Compound & Space group & Theory & Result \\
\hline
Ba₃Ce₂ThBi₆ & C2/m & r2SCAN+rVV10 & ħω_p 0.81 eV; vF,rms 1.91 ×10⁵ m/s; interconnect figure of merit ρλ 156 ×10⁻¹⁶ Ω m²; lowest Drude plasma frequency 0.78 eV; maximum Drude plasma frequency 0.83 eV; ρ0λ along the best axis 149 ×10⁻¹⁶ Ω m² \\
Sr₂MgPd₃As₄ & P4̄m2 & r²SCAN & ħω_p 3.55 eV; vF,rms 5.89 ×10⁵ m/s; interconnect figure of merit ρλ 23.7 ×10⁻¹⁶ Ω m²; lowest Drude plasma frequency 2.16 eV; maximum Drude plasma frequency 4.07 eV; ρ0λ along the best axis 18.2 ×10⁻¹⁶ Ω m² \\
Sr₂Ag₅Ga₂ & P4/mmm & r²SCAN & ħω_p 4.70 eV; vF,rms 6.80 ×10⁵ m/s; interconnect figure of merit ρλ 16.7 ×10⁻¹⁶ Ω m²; lowest Drude plasma frequency 4.58 eV; maximum Drude plasma frequency 4.76 eV; ρ0λ along the best axis 16.7 ×10⁻¹⁶ Ω m² \\
SnIrO4 & Cmmm & r²SCAN & ħω_p 0.98 eV; vF,rms 1.88 ×10⁵ m/s; interconnect figure of merit ρλ 103 ×10⁻¹⁶ Ω m²; lowest Drude plasma frequency 0.61 eV; maximum Drude plasma frequency 1.47 eV; ρ0λ along the best axis 50.7 ×10⁻¹⁶ Ω m² \\
Ca8Al & I4/mmm & r²SCAN & ħω_p 2.95 eV; vF,rms 4.33 ×10⁵ m/s; interconnect figure of merit ρλ 26.8 ×10⁻¹⁶ Ω m²; lowest Drude plasma frequency 2.86 eV; maximum Drude plasma frequency 3.11 eV; ρ0λ along the best axis 24.9 ×10⁻¹⁶ Ω m² \\
YCo2SiB & I4mm & r²SCAN & ħω_p 4.75 eV; vF,rms 5.29 ×10⁵ m/s; interconnect figure of merit ρλ 12.0 ×10⁻¹⁶ Ω m²; lowest Drude plasma frequency 3.85 eV; maximum Drude plasma frequency 6.18 eV; ρ0λ along the best axis 7.36 ×10⁻¹⁶ Ω m² \\
Ca₇Sb₃N₂ & Cmmm & r²SCAN & ħω_p 1.92 eV; vF,rms 3.07 ×10⁵ m/s; interconnect figure of merit ρλ 45.4 ×10⁻¹⁶ Ω m²; lowest Drude plasma frequency 1.37 eV; maximum Drude plasma frequency 2.32 eV; ρ0λ along the best axis 31.0 ×10⁻¹⁶ Ω m² \\
YPd2Bi & Fm-3m & r²SCAN & ħω_p 3.43 eV; vF,rms 5.90 ×10⁵ m/s; interconnect figure of merit ρλ 26.6 ×10⁻¹⁶ Ω m² \\
Hf₃Ru₃GeAs₂ & P6̄2m & r²SCAN & ħω_p 3.53 eV; vF,rms 4.21 ×10⁵ m/s; interconnect figure of merit ρλ 17.2 ×10⁻¹⁶ Ω m²; lowest Drude plasma frequency 2.46 eV; maximum Drude plasma frequency 5.02 eV; ρ0λ along the best axis 8.75 ×10⁻¹⁶ Ω m² \\
CuPdPtSe₄ & Imma & r²SCAN & ħω_p 2.76 eV; vF,rms 3.49 ×10⁵ m/s; interconnect figure of merit ρλ 24.4 ×10⁻¹⁶ Ω m²; lowest Drude plasma frequency 2.67 eV; maximum Drude plasma frequency 2.86 eV; ρ0λ along the best axis 23.1 ×10⁻¹⁶ Ω m² \\
Pa₂ZnAl₃ & P6₃/mmc & r²SCAN & ħω_p 2.98 eV; vF,rms 2.93 ×10⁵ m/s; interconnect figure of merit ρλ 17.7 ×10⁻¹⁶ Ω m²; lowest Drude plasma frequency 2.81 eV; maximum Drude plasma frequency 3.29 eV; ρ0λ along the best axis 14.8 ×10⁻¹⁶ Ω m² \\
Hf2PdZnGe2 & Pmc21 & r²SCAN & ħω_p 2.62 eV; vF,rms 2.65 ×10⁵ m/s; interconnect figure of merit ρλ 20.5 ×10⁻¹⁶ Ω m²; lowest Drude plasma frequency 2.46 eV; maximum Drude plasma frequency 2.81 eV; ρ0λ along the best axis 18.0 ×10⁻¹⁶ Ω m² \\
FeCoRh₄Ga₂ & P4/mmm & r²SCAN & ħω_p 4.19 eV; vF,rms 7.62 ×10⁵ m/s; interconnect figure of merit ρλ 26.5 ×10⁻¹⁶ Ω m²; lowest Drude plasma frequency 4.18 eV; maximum Drude plasma frequency 4.20 eV; ρ0λ along the best axis 26.4 ×10⁻¹⁶ Ω m² \\
Ca₃Sc₂Bi₄ & C2/m & r2SCAN+rVV10 & ħω_p 0.78 eV; vF,rms 2.40 ×10⁵ m/s; interconnect figure of merit ρλ 254 ×10⁻¹⁶ Ω m²; lowest Drude plasma frequency 0.62 eV; maximum Drude plasma frequency 0.96 eV; ρ0λ along the best axis 178 ×10⁻¹⁶ Ω m² \\
Sc₂PtAu & P4/mmm & r²SCAN & ħω_p 6.46 eV; vF,rms 7.03 ×10⁵ m/s; interconnect figure of merit ρλ 8.52 ×10⁻¹⁶ Ω m²; lowest Drude plasma frequency 6.37 eV; maximum Drude plasma frequency 6.50 eV; ρ0λ along the best axis 8.37 ×10⁻¹⁶ Ω m² \\
Ti8RhCu3 & P4/mmm & r²SCAN & ħω_p 3.08 eV; vF,rms 3.65 ×10⁵ m/s; interconnect figure of merit ρλ 19.7 ×10⁻¹⁶ Ω m²; lowest Drude plasma frequency 1.77 eV; maximum Drude plasma frequency 3.56 eV; ρ0λ along the best axis 14.5 ×10⁻¹⁶ Ω m² \\